First-principles data

formula	space group	system	theory	remark	result
Ba$_{2}$FO$_{3}$Sc	I4mm, no. 107	at T = 300 K	r2SCAN	-	κ$_{ph}$ 3.9 W m⁻¹ K⁻¹; isotopically pure κ$_{ph}$ 3.9 W m⁻¹ K⁻¹; κ$_{ph}$ with boundary scattering for 100 nm grains 2.8 W m⁻¹ K⁻¹; lattice contribution to the thermal diffusivity 1.8 mm²/s; C$_{V}$ 2.16 MJ/(m³ K); anharmonic phonon linewidth as a percentage of phonon frequency (weighted by heat capacity) 3.3
Na6CeO5	I4mm	at 300 K	r2SCAN	-	κ$_{ph}$ ∥ a 2.3 W m⁻¹ K⁻¹; lattice thermal conductivity along the b axis 2.3 W m⁻¹ K⁻¹; κ$_{lat}$ (c axis) 2.5 W m⁻¹ K⁻¹
BiLaO$_{4}$	C2/c, no. 15	at T = 600 K	r2SCAN	-	κ$_{ph}$ 2.3 W m⁻¹ K⁻¹; isotopically pure κ$_{ph}$ 2.3 W m⁻¹ K⁻¹; κ$_{ph}$ with boundary scattering for 100 nm grains 1.9 W m⁻¹ K⁻¹; lattice contribution to the thermal diffusivity 0.88 mm²/s; C$_{V}$ 2.64 MJ/(m³ K); anharmonic phonon linewidth as a percentage of phonon frequency (weighted by heat capacity) 5.2
breathing pyrochlore Cr$_{4}$CuInSe$_{8}$	-	at T = 600 K	r2SCAN	-	κ$_{ph}$ 3.4 W m⁻¹ K⁻¹; isotopically pure κ$_{ph}$ 3.5 W m⁻¹ K⁻¹; κ$_{ph}$ with boundary scattering for 100 nm grains 2.3 W m⁻¹ K⁻¹; lattice contribution to the thermal diffusivity 1.8 mm²/s; C$_{V}$ 1.90 MJ/(m³ K); anharmonic phonon linewidth as a percentage of phonon frequency (weighted by heat capacity) 2.3
CrGaO$_{6}$Pt	P4$_{2}$nm, no. 102	at T = 600 K	r2SCAN	metallic, and in good metals electrons carry most of the heat; the lattice part leaves out scattering by electrons, so may be too high	κ$_{ph}$ ∥ a 8.7 W m⁻¹ K⁻¹; lattice thermal conductivity along the b axis 8.7 W m⁻¹ K⁻¹; κ$_{lat}$ (c axis) 11 W m⁻¹ K⁻¹
CrO$_{4}$Pd	Cmmm, no. 65	at T = 600 K	r2SCAN	-	κ$_{ph}$ ∥ a 12 W m⁻¹ K⁻¹; lattice thermal conductivity along the b axis 14 W m⁻¹ K⁻¹; κ$_{lat}$ (c axis) 25 W m⁻¹ K⁻¹
Na$_{6}$O$_{6}$W	R-3, no. 148	at T = 600 K	r2SCAN	-	κ$_{ph}$ ∥ a 2.1 W m⁻¹ K⁻¹; lattice thermal conductivity along the b axis 2.1 W m⁻¹ K⁻¹; κ$_{lat}$ (c axis) 1.6 W m⁻¹ K⁻¹
CaCuMg$_{30}$O$_{32}$	P4/mmm, no. 123	at T = 600 K	r2SCAN	-	κ$_{ph}$ 13 W m⁻¹ K⁻¹; isotopically pure κ$_{ph}$ 13 W m⁻¹ K⁻¹; κ$_{ph}$ with boundary scattering for 100 nm grains 7.4 W m⁻¹ K⁻¹; lattice contribution to the thermal diffusivity 3.1 mm²/s; C$_{V}$ 4.05 MJ/(m³ K); anharmonic phonon linewidth as a percentage of phonon frequency (weighted by heat capacity) 2.3
Ca$_{4}$MgSe$_{5}$	R-3m, no. 166	at T = 300 K	r²SCAN+rVV10	-	κ$_{ph}$ ∥ a 6.3 W m⁻¹ K⁻¹; lattice thermal conductivity along the b axis 6.3 W m⁻¹ K⁻¹; κ$_{lat}$ (c axis) 7.2 W m⁻¹ K⁻¹
Ag$_{2}$InO$_{4}$Sc	P-3m1, no. 164	at T = 300 K	r2SCAN	-	κ$_{ph}$ 21 W m⁻¹ K⁻¹; isotopically pure κ$_{ph}$ 21 W m⁻¹ K⁻¹; κ$_{ph}$ with boundary scattering for 100 nm grains 11 W m⁻¹ K⁻¹; lattice contribution to the thermal diffusivity 8.8 mm²/s; C$_{V}$ 2.37 MJ/(m³ K); anharmonic phonon linewidth as a percentage of phonon frequency (weighted by heat capacity) 3.0
ordered Rb$_{0.25}$Na$_{0.75}$Li$_{3}$SiO$_{4}$	I4/m, no. 87	at T = 600 K	r2SCAN	-	κ$_{ph}$ ∥ a 1.6 W m⁻¹ K⁻¹; lattice thermal conductivity along the b axis 1.6 W m⁻¹ K⁻¹; κ$_{lat}$ (c axis) 2.0 W m⁻¹ K⁻¹
BiNSr$_{4}$Te	I4mm, no. 107	at T = 600 K	r²SCAN+rVV10	-	κ$_{ph}$ 0.96 W m⁻¹ K⁻¹; isotopically pure κ$_{ph}$ 0.96 W m⁻¹ K⁻¹; κ$_{ph}$ with boundary scattering for 100 nm grains 0.80 W m⁻¹ K⁻¹; lattice contribution to the thermal diffusivity 0.74 mm²/s; C$_{V}$ 1.30 MJ/(m³ K); anharmonic phonon linewidth as a percentage of phonon frequency (weighted by heat capacity) 5.8
N$_{2}$O$_{3}$Zr$_{3}$	Cmcm, no. 63	at T = 600 K	r2SCAN	-	κ$_{ph}$ 7.1 W m⁻¹ K⁻¹; isotopically pure κ$_{ph}$ 7.1 W m⁻¹ K⁻¹; κ$_{ph}$ with boundary scattering for 100 nm grains 4.9 W m⁻¹ K⁻¹; lattice contribution to the thermal diffusivity 2.7 mm²/s; C$_{V}$ 2.66 MJ/(m³ K); anharmonic phonon linewidth as a percentage of phonon frequency (weighted by heat capacity) 4.1
AsBO$_{3}$Sr$_{3}$	P6$_{3}$/mmc, no. 194	at T = 600 K	r2SCAN	-	κ$_{ph}$ ∥ a 1.6 W m⁻¹ K⁻¹; lattice thermal conductivity along the b axis 1.6 W m⁻¹ K⁻¹; κ$_{lat}$ (c axis) 1.3 W m⁻¹ K⁻¹
Ca$_{3}$O$_{6}$Se	R-3, no. 148	at T = 600 K	r2SCAN	-	κ$_{ph}$ ∥ a 4.5 W m⁻¹ K⁻¹; lattice thermal conductivity along the b axis 4.5 W m⁻¹ K⁻¹; κ$_{lat}$ (c axis) 4.1 W m⁻¹ K⁻¹
MnAsO$_{4}$ (manganese(III) arsenate)	P2$_{1}$/c, no. 14	at T = 600 K	r²SCAN+U	-	κ$_{ph}$ ∥ a 2.1 W m⁻¹ K⁻¹; lattice thermal conductivity along the b axis 2.1 W m⁻¹ K⁻¹; κ$_{lat}$ (c axis) 2.3 W m⁻¹ K⁻¹
Ba2MgTeO6	Fm-3m	at 600 K	r2SCAN	-	κ$_{ph}$ 3.7 W m⁻¹ K⁻¹; isotopically pure κ$_{ph}$ 3.7 W m⁻¹ K⁻¹; κ$_{ph}$ with boundary scattering for 100 nm grains 2.8 W m⁻¹ K⁻¹; lattice contribution to the thermal diffusivity 1.3 mm²/s; C$_{V}$ 2.88 MJ/(m³ K); anharmonic phonon linewidth as a percentage of phonon frequency (weighted by heat capacity) 4.1
Al$_{2}$GaP$_{3}$	Cc, no. 9	at T = 300 K	r2SCAN	-	κ$_{ph}$ ∥ a 38 W m⁻¹ K⁻¹; lattice thermal conductivity along the b axis 35 W m⁻¹ K⁻¹; κ$_{lat}$ (c axis) 40 W m⁻¹ K⁻¹
As$_{2}$BaSr$_{2}$	P-3m1, no. 164	at T = 600 K	r²SCAN+rVV10	-	κ$_{ph}$ 1.1 W m⁻¹ K⁻¹; isotopically pure κ$_{ph}$ 1.1 W m⁻¹ K⁻¹; κ$_{ph}$ with boundary scattering for 100 nm grains 0.91 W m⁻¹ K⁻¹; lattice contribution to the thermal diffusivity 0.95 mm²/s; C$_{V}$ 1.15 MJ/(m³ K); anharmonic phonon linewidth as a percentage of phonon frequency (weighted by heat capacity) 5.6
Mg2GaSbN4	Pmn21	at 300 K	r2SCAN	-	κ$_{ph}$ 63 W m⁻¹ K⁻¹; isotopically pure κ$_{ph}$ 66 W m⁻¹ K⁻¹; κ$_{ph}$ with boundary scattering for 100 nm grains 20 W m⁻¹ K⁻¹; lattice contribution to the thermal diffusivity 27 mm²/s; C$_{V}$ 2.30 MJ/(m³ K); anharmonic phonon linewidth as a percentage of phonon frequency (weighted by heat capacity) 0.43
Ba$_{2}$CoNbO$_{6}$	I4/mmm, no. 139	at T = 600 K	r²SCAN+U	-	κ$_{ph}$ 2.7 W m⁻¹ K⁻¹; isotopically pure κ$_{ph}$ 2.7 W m⁻¹ K⁻¹; κ$_{ph}$ with boundary scattering for 100 nm grains 2.4 W m⁻¹ K⁻¹; lattice contribution to the thermal diffusivity 0.93 mm²/s; C$_{V}$ 2.94 MJ/(m³ K); anharmonic phonon linewidth as a percentage of phonon frequency (weighted by heat capacity) 6.3
Na2Ca3Al2F14	I213	at 300 K	r2SCAN	-	κ$_{ph}$ 1.1 W m⁻¹ K⁻¹; isotopically pure κ$_{ph}$ 1.1 W m⁻¹ K⁻¹; κ$_{ph}$ with boundary scattering for 100 nm grains 1.1 W m⁻¹ K⁻¹; lattice contribution to the thermal diffusivity 0.42 mm²/s; C$_{V}$ 2.70 MJ/(m³ K); anharmonic phonon linewidth as a percentage of phonon frequency (weighted by heat capacity) 5.6
Ba$_{4}$Bi$_{3}$KO	I4/mcm, no. 140	at T = 300 K	r²SCAN+rVV10	-	κ$_{ph}$ ∥ a 0.99 W m⁻¹ K⁻¹; lattice thermal conductivity along the b axis 0.99 W m⁻¹ K⁻¹; κ$_{lat}$ (c axis) 1.1 W m⁻¹ K⁻¹
F$_{6}$FeV	R-3, no. 148	at T = 300 K	r²SCAN+U	-	κ$_{ph}$ 7.6 W m⁻¹ K⁻¹; isotopically pure κ$_{ph}$ 7.6 W m⁻¹ K⁻¹; κ$_{ph}$ with boundary scattering for 100 nm grains 6.0 W m⁻¹ K⁻¹; lattice contribution to the thermal diffusivity 2.8 mm²/s; C$_{V}$ 2.75 MJ/(m³ K); anharmonic phonon linewidth as a percentage of phonon frequency (weighted by heat capacity) 2.5
V$_{3}$S$_{4}$ (trivanadium tetrasulfide)	P6$_{3}$/m, no. 176	at T = 300 K	r2SCAN	-	κ$_{ph}$ ∥ a 3.7 W m⁻¹ K⁻¹; lattice thermal conductivity along the b axis 3.7 W m⁻¹ K⁻¹; κ$_{lat}$ (c axis) 8.8 W m⁻¹ K⁻¹
B$_{2}$Ba$_{2}$CaO$_{6}$	R-3m, no. 166	at T = 300 K	r2SCAN	-	κ$_{ph}$ 1.2 W m⁻¹ K⁻¹; isotopically pure κ$_{ph}$ 1.2 W m⁻¹ K⁻¹; κ$_{ph}$ with boundary scattering for 100 nm grains 1.2 W m⁻¹ K⁻¹; lattice contribution to the thermal diffusivity 0.58 mm²/s; C$_{V}$ 2.10 MJ/(m³ K); anharmonic phonon linewidth as a percentage of phonon frequency (weighted by heat capacity) 7.8
Al$_{2}$Mg$_{2}$SSe$_{4}$	P-3m1, no. 164	at T = 600 K	r²SCAN+rVV10	-	κ$_{ph}$ ∥ a 3.6 W m⁻¹ K⁻¹; lattice thermal conductivity along the b axis 3.6 W m⁻¹ K⁻¹
NdP$_{5}$	P2$_{1}$/m, no. 11	at T = 300 K	r2SCAN	-	κ$_{ph}$ ∥ a 4.8 W m⁻¹ K⁻¹; lattice thermal conductivity along the b axis 8.0 W m⁻¹ K⁻¹; κ$_{lat}$ (c axis) 7.0 W m⁻¹ K⁻¹
IrSbSe$_{4}$	C2/m, no. 12	at T = 300 K	r²SCAN+rVV10	-	κ$_{ph}$ ∥ a 6.4 W m⁻¹ K⁻¹; lattice thermal conductivity along the b axis 26 W m⁻¹ K⁻¹; κ$_{lat}$ (c axis) 24 W m⁻¹ K⁻¹
La$_{2}$OS$_{2}$	Cmc2$_{1}$, no. 36	at T = 600 K	r2SCAN	-	κ$_{ph}$ 1.2 W m⁻¹ K⁻¹; isotopically pure κ$_{ph}$ 1.2 W m⁻¹ K⁻¹; κ$_{ph}$ with boundary scattering for 100 nm grains 1.0 W m⁻¹ K⁻¹; lattice contribution to the thermal diffusivity 0.68 mm²/s; C$_{V}$ 1.75 MJ/(m³ K); anharmonic phonon linewidth as a percentage of phonon frequency (weighted by heat capacity) 7.8
Mn$_{6}$O$_{12}$Sb	R-3, no. 148	at T = 300 K	r²SCAN+U	metallic, and in good metals electrons carry most of the heat; the lattice part leaves out scattering by electrons, so may be too high	κ$_{ph}$ 2.9 W m⁻¹ K⁻¹; isotopically pure κ$_{ph}$ 2.9 W m⁻¹ K⁻¹; κ$_{ph}$ with boundary scattering for 100 nm grains 2.4 W m⁻¹ K⁻¹; lattice contribution to the thermal diffusivity 0.98 mm²/s; C$_{V}$ 3.02 MJ/(m³ K); anharmonic phonon linewidth as a percentage of phonon frequency (weighted by heat capacity) 2.9
BaGe$_{2}$O$_{7}$Zr	C2, no. 5	at T = 600 K	r2SCAN	-	κ$_{ph}$ ∥ a 2.3 W m⁻¹ K⁻¹; lattice thermal conductivity along the b axis 1.6 W m⁻¹ K⁻¹; κ$_{lat}$ (c axis) 2.4 W m⁻¹ K⁻¹